Simulation summary

According to r2SCAN meta-GGA, Ni₇₁Si₆P₂₃ glass (remark: a learned potential made the glass; this method failed its lab check) has a lattice component of the thermal conductivity at 300 K of 0.77 W/(m·K).
According to WC, CdNa₂S₄Sn (I4̄) (sheared by +3.38% between the [110] and [001] axes) has a calculated lowest direct band-gap energy E_dir of 1.871 eV.
According to r2SCAN meta-GGA, CuLaPd (P6̄m2) has a mean atomic volume of 21.6 Å3/atom.
According to HSE06 hybrid DFT, Fe2Co3Pt3Ni4 (P-1) (remark: doubtful: it includes the strain energy of another functional's geometry) has a ΔHf of -0.28 eV atom⁻¹.